Formula	Symmetry	Theory	Result
monoclinic zirconium germanate (ZrGeO4)	P21/m, no. 11	PBEsol	conventional cell volume 136.5 Å³; number of formula units Z 2
triclinic ordered Mg0.125Zn0.5Cd0.375S0.25Se0.25Te0.5	P1, no. 1	MACE-MPA-0+D3(BJ) (machine-learned potential)	conventional cell volume 434.8 Å³; number of atoms in the cell 16
Ga5AsSb4	Imm2	PBE	conventional cell volume 574.0 Å³; number of formula units Z 2
Ta3NbO10	P4mm	PBEsol	conventional cell volume 263.9 Å³; number of formula units Z 1
tetragonal ordered Sn0.25Si0.25Ge0.5	P-4m2, no. 115	GFN1-xTB (tight binding)	conventional cell volume 100.9 Å³; number of atoms in the cell 4
rhombohedral Cd5Hg2Se7	R3m, no. 160	r2SCAN	conventional cell volume (hexagonal axes, 42 atoms) 1224 Å³
hexagonal In2SnO	P63/mmc, no. 194	optPBE-vdW	conventional cell volume 174.8 Å³; number of formula units Z 2; volume per atom 21.86 Å³
tetragonal TaNb2Mo	I4/mmm, no. 139	r2SCAN	conventional cell volume (Z = 4) 277.1 Å³